DFT results

Task: estimate the r2SCAN+U result for zinc nickel tungsten oxide (ZnNi$_2$WO$_6$) (R3, no. 146).
Answer: E(VB) − E(VB−1) in the spin channel of the valence-band maximum 0.00 eV

Q: What does r2SCAN+rVV10 give for sodium barium plutonium chloride (NaBaPuCl$_6$) (P$\bar{3}$1c, no. 163)?
A: The E(VB) − E(VB−1) in the spin channel of the valence-band maximum is 0.00 eV and the absolute VBM↑–VBM↓ separation is 2.58 eV.

Task: estimate the r2SCAN+rVV10 result for barium calcium gallium telluride (Ba$_2$CaGaTe$_5$) (Cmc2$_1$, no. 36).
Answer: E(VB) − E(VB−1) in the spin channel of the valence-band maximum 0.00 eV

Task: estimate the r2SCAN result for rubidium lithium iron selenide (RbLiFeSe$_2$) (I$\bar{4}$m2, no. 119).
Answer: E(VB) − E(VB−1) in the spin channel of the valence-band maximum 0.04 eV

Task: estimate the r2SCAN+rVV10 result for sodium calcium lead chloride (NaCa$_2$PbCl$_8$) (P2/m, no. 10).
Answer: E(VB) − E(VB−1) in the spin channel of the valence-band maximum 0.62 eV

Task: estimate the r2SCAN result for barium ruthenium oxide (Ba$_2$RuO$_3$) (Immm, no. 71).
Answer: E(VB) − E(VB−1) in the spin channel of the valence-band maximum 0.66 eV

Task: estimate the r2SCAN+U result for potassium iron fluoride (K$_2$FeF$_5$) (Pnma, no. 62).
Answer: E(VB) − E(VB−1) in the spin channel of the valence-band maximum 0.00 eV

Q: What does r2SCAN give for rubidium lead palladium fluoride (Rb$_2$PbPdF$_6$) (Fm$\bar{3}$m, no. 225)?
A: The E(VB) − E(VB−1) in the spin channel of the valence-band maximum is 0.49 eV.

Q: What does r2SCAN give for trigonal Y6MnGe2S14 (P3, No. 143)?
A: The E(VB) − E(VB−1) in the spin channel of the valence-band maximum is 0.00 eV.

Q: What does r2SCAN+U give for K$_2$FeC$_2$O$_6$ (C2/m, no. 12)?
A: The E(VB) − E(VB−1) in the spin channel of the valence-band maximum is 1.23 eV.

Task: estimate the r2SCAN result for Bi2RuO5 (P21/c).
Answer: E(VB) − E(VB−1) in the spin channel of the valence-band maximum 0.00 eV

Q: What does r2SCAN give for chromium titanium vanadium sulfide (CrTiVS$_4$) (Cm, no. 8)?
A: The E(VB) − E(VB−1) in the spin channel of the valence-band maximum is 0.26 eV.